LaMgZn2Ga2 (P-3m1, no. 164) / r2SCAN meta-GGA / La 5d electron count per atom (filled states): 2.5 / occupied La 5d band center relative to the Fermi level: -2.03 eV / La 4f electron count per atom (filled states): 0.1 / occupied La 4f band center relative to the Fermi level: -1.38 eV / Zn 3d electron count per atom (filled states): 9.9 / occupied Zn 3d band center relative to the Fermi level: -7.57 eV
La2Zn3Al (Fmmm, no. 69) / r2SCAN meta-GGA / ρ_calc: 5.86 g/cm³
Mn5Ge3 (I4/mcm, no. 140) / r2SCAN meta-GGA / E_form: -0.17 eV atom⁻¹
MnTiO3 (C2/m) / HSE06 hybrid DFT / theoretical bandgap: 3.74 eV
BaNd2Mn2O7 (I4/mmm, no. 139) / r2SCAN meta-GGA / ρ_calc: 6.90 g/cm³ / decomposition energy ΔE_d (compound minus competing phases): 5 meV atom⁻¹ / density of states at the Fermi energy: 0.08 per eV per atom
UHfSe4 (C2/m, no. 12) / r2SCAN+rVV10 / mean net atomic charge of U from Bader analysis: 1.94 e / mean net atomic charge of Hf from Bader analysis: 2.08 e / mean net atomic charge of Se from Bader analysis: -1.00 e
SiP (R-3m) / HSE06 with spin–orbit coupling / S (undoped, τ ∝ 1/DOS, 600 K): 578 μV/K / S (undoped, τ ∝ 1/DOS, 900 K): 427 μV/K
Ni3Si on InAlAs2(001) / r2SCAN meta-GGA / interfacial energy: 1.48 J/m²
Ba2Pd6BP (R-3m, no. 166) / r2SCAN meta-GGA / 5d-projected local density of states at the Fermi level per eV per barium atom: 0.30 / 4d-projected local density of states at the Fermi level per eV per palladium atom: 0.26 / 2p-projected local density of states at the Fermi level per eV per boron atom: 0.55 / 3p-projected local density of states at the Fermi level per eV per phosphorus atom: 0.48
chalcopyrite InAlAs2 (I-42d), (101) surface, ending in half a plane of As over In, from the bulk band edges / HSE06 hybrid DFT / conduction band minimum below the vacuum level: 3.60 eV
ZnBeSe2 (Pna21, no. 33), hole transport / r2SCAN with spin–orbit coupling / peak relaxation-time-normalized power factor at 300 K with S at least 100 μV K⁻¹ in absolute value: 5.5 ×10¹⁰ W/(m K² s)
BeGaB (F-43m, no. 216) / SevenNet-l3i5 (machine-learned potential) / lowest q = 0 optical phonon frequency ν_opt (minus sign if imaginary): 339.9 cm-1
Mg10Ir19B16 (I-43m) / r2SCAN meta-GGA / DOS at E_F: 0.26 per eV per atom
PtNi2Ge (I-4m2, no. 119) / DFT-LDA (remark: doubtful: it includes the strain energy of another functional's geometry) / E_form: -0.26 eV atom⁻¹
defect chalcopyrite HgAl2S4 / r2SCAN meta-GGA / rms thermal displacement of Hg atoms parallel to c at 298 K: 0.155 Å / Hg RMS displacement ⊥ c at 298 K: 0.131 Å / rms thermal displacement of Al atoms parallel to c at 298 K: 0.100 Å / Al RMS displacement ⊥ c at 298 K: 0.103 Å / rms thermal displacement of S atoms parallel to c at 298 K: 0.109 Å / S RMS displacement ⊥ c at 298 K: 0.106 Å
ZrNbSi2Bi2 (P4mm) / mBEEF / theoretical bandgap: 0.00 eV
Ca4HgCl8 (C2/m, no. 12) / r2SCAN+rVV10 / mean net atomic charge of Ca from Bader analysis: 1.60 e / mean net atomic charge of Hg from Bader analysis: 0.02 e / mean net atomic charge of Cl from Bader analysis: -0.80 e
LaGdH2I4 (P-6m2) / r2SCAN+rVV10 / electric field gradient V_zz at La: 5.77 ×10²¹ V/m² / η of the EFG at La: 0.00 / magnitude of the La quadrupole coupling constant: 28.7 MHz / highest-frequency La NQR line: 6.16 MHz / electric field gradient V_zz at Gd: 5.94 ×10²¹ V/m² / η of the EFG at Gd: 0.00
Cd5STe2Se2 (P1, no. 1) / BEEF-vdW / volume per atom: 32.2 Å^3/atom
LuScAg4O8 (I-4, no. 82) / optB88-vdW (remark: doubtful: it includes the strain energy of another functional's geometry) / E_form: -1.54 eV atom⁻¹
Ba2TlPCl2 (P-6m2, no. 187), -2.25% uniaxial strain along [1-100] / DFT-LDA / lowest q = 0 optical phonon frequency ν_opt (minus sign if imaginary): 31.38 cm-1
La2Ru2GeSi (P4mm) / PET-OMAD-S (machine-learned potential) / E_form: -0.79 eV atom⁻¹
Ba2CaZnC4O12 (Pm) / GGA-PBEsol / lowest q = 0 optical phonon frequency ν_opt (minus sign if imaginary): -73.74 cm-1 / average electronic part of the relative permittivity: 3.068 / direction-averaged n(0): 1.752
K2IrCuH6 (P-3m1), 193Ir Mössbauer spectrum / r2SCAN meta-GGA / iridium isomer shift referenced to metallic iridium: 0.23 mm/s